Calculations on RhRuO4 in Cmmm with DFT-HSE06 yield a computed band-gap energy of 0.0 eV.